Crystal & Space group & Method & Calculated lowest direct QP bandgap (G0W0, before subtracting the exciton binding energy) [eV] \\
\hline
β-SeO2 & Pmc21 & G0W0 from r2SCAN & 6.43 \\